First-principles data

Calculations on PaOI (C2/m) with r²SCAN+rVV10 yield a volume of 24.4 Å³ per atom.
Calculations on Zn2InGa (P4/mmm) with PBEsol yield a volume of 17.9 Å³ per atom.
Calculations on GaTi₆N (No. 148) with LAK yield a volume of 15.7 Å³ per atom.
Calculations on PdRb₃O₂ (No. 58) with r²SCAN+rVV10 yield a volume of 24.4 Å³ per atom.
Calculations on Ti₄Sc₇N₁₂ (No. 2) with r2SCAN yield a volume of 11.1 Å³ per atom.
Calculations on Nb₂CSe₂ (No. 166) with r²SCAN+D3(BJ) yield a volume of 17.3 Å³ per atom.
Calculations on Cd₂LaSiN (No. 63) with r2SCAN yield a volume of 19.9 Å³ per atom.
Calculations on BiCsSeS (No. 160) with r²SCAN+rVV10 yield a volume of 31.8 Å³ per atom.
With r²SCAN+rVV10, we obtain for ZnMgKBr₅ (No. 15) a volume of 29.6 Å³ per atom.
With r2SCAN, we obtain for Fe₂V₄Hf₃ (No. 2) a volume of 15.5 Å³ per atom.
With r2SCAN, we obtain for La3Pd2Al7 (R-3m) a volume of 20.5 Å³ per atom.
Calculations on HfTiO4 (Pc) with PBEsol yield a volume of 10.7 Å³ per atom.
With mBEEF, we obtain for Bi₂NiIn₂Ag (No. 22) a volume of 22.3 Å³ per atom.
With r2SCAN, we obtain for SnZnRu₂ (No. 225) a volume of 14.9 Å³ per atom.
Calculations on C30H16N4 (P-1) with r²SCAN+rVV10 yield a volume of 9.8 Å³ per atom.
Calculations on Cr₇Ca₈SbF₄₀ (No. 2) with r²SCAN+U yield a volume of 14.5 Å³ per atom.
Calculations on RbSrTiF6 (Imma) with r²SCAN+U yield a volume of 17.1 Å³ per atom.
With r2SCAN, we obtain for Pd2GaO6 (P42/mnm) a volume of 10.4 Å³ per atom.
Calculations on SnAuLa₃S₇ (No. 173) with r2SCAN yield a volume of 24.0 Å³ per atom.
With r2SCAN, we obtain for CsSiBO₄ (No. 33) a volume of 13.4 Å³ per atom.
Calculations on BeHgCdS3 (Imm2) with r2SCAN yield a volume of 21.5 Å³ per atom.
With r2SCAN, we obtain for Ni₄Sr₂GeSi (No. 164) a volume of 18.7 Å³ per atom.
With r2SCAN, we obtain for UAg₃S₄ (No. 13) a volume of 20.4 Å³ per atom.
Calculations on ScY₂LaTe₄ (No. 10) with r²SCAN+rVV10 yield a volume of 29.3 Å³ per atom.